When BaLaMgRuO6 in I-4 (start: r²SCAN) is calculated with DFT (r2SCAN), the band gap of the r2SCAN run from which G0W0 starts is 1.18 eV.